Formula & Symmetry & Theory & Bulk modulus [GPa] & observed \\
\hline
Er2GaAl3 & #166 & r2SCAN & 89 & - \\
Ca2La4Bi3N2 & I4/mmm & r2SCAN+rVV10 & 58 & - \\
ScMo2O6 & #4 & r2SCAN+U & 215 & - \\
Rh7Ga & #225 & r2SCAN & 263 & - \\
VSb2 (vanadium diantimonide) & #12 & r2SCAN & 80 & - \\
B2 YMg & - & r2SCANh & 45 & bulk modulus 42 GPa (Voigt average from measured stiffnesses) \\
Pr3NiTe & #63 & r2SCAN & 49 & - \\
BaPd3Rh4O12 & #204 & r2SCAN & 226 & - \\
HfZrNi4Al2 & #187 & r2SCAN & 165 & - \\
Sc5MgIn4 & #47 & r2SCAN & 68 & - \\
Ni2PtAl & P4/mmm & r2SCAN & 215 & - \\
Y4AlSeS2 & #10 & r2SCAN & 76 & - \\